Computed values

When Bi1 Li1 Se2 [I4<sub>1</sub>/amd] is calculated with r2SCAN+rVV10, the lowest optical phonon frequency is -26 cm⁻¹ and the max. Gamma-point phonon frequency (incl. LO/TO splitting) is 255 cm⁻¹.
We ran r2SCAN+rVV10 on bismuth oxysulfide (Bi<sub>2</sub>O<sub>2</sub>S) [Pnnm] and found that its magnetic moment is 0.00 μB per atom.
As measured, Ga2O3 (R-3c) has a band gap of 5.1 eV (α, corundum). When α-gallium oxide is calculated with HSE06 hybrid DFT, the computed band gap is 4.63 eV.
We ran r2SCAN meta-GGA on Cu3 F12 K3 Mn1 [C2/c] and found that its maximal altermagnetic spin-splitting energy is 0.24 eV, its mean altermagnetic spin-splitting energy ⟨ΔE⟩ is 0.066 eV and its energy of the lowest non-altermagnetic order relative to the lowest altermagnetic order is 10.4 meV per magnetic atom.
When yttrium chloride (YCl<sub>3</sub>) [Pm-3m] is calculated with GLLB-SC, the computed band gap is 7.35 eV.
When Ba2 O6 Pb1 W1 [I4/m] is calculated with r2SCAN meta-GGA, the density is 7.85 g/cm³, the energy relative to competing phases is 66 meV per atom and the atomization energy per atom is 5.73 eV/atom.
Experiment gives LaAlO3 (R-3c) a band gap of 5.6 eV (perovskite). When rhombohedral lanthanum aluminate is calculated with TPSS, the computed band gap is 4.08 eV.
We ran r2SCAN meta-GGA on Ag3 F2 [R32] and found that its magnetic moment is 0.00 μB per atom.